## Y<sub>2</sub>Sc<sub>4</sub>Ge<sub>3</sub>O<sub>2</sub> in I4/mmm, No. 139, (0 0 1)-oriented surface, outermost layer Y, subsurface Ge
DFT-r2SCAN results
E<sub>vac</sub> − E<sub>F</sub>: 2.68 eV

## VSe<sub>2</sub>, two-dimensional structure
DFT-PBEsol results
E<sub>vac</sub> − E<sub>F</sub>: 5.50 eV

## TaCu<sub>2</sub> in P6/mmm, No. 191, (11-20)-oriented surface
DFT-r2SCAN results
E<sub>vac</sub> − E<sub>F</sub>: 5.14 eV

## VRu<sub>2</sub>Ir in P1, No. 1, (0 1 -1)-oriented surface, outermost layer VRu, subsurface 2 Ru
DFT-r2SCAN results
E<sub>vac</sub> − E<sub>F</sub>: 4.91 eV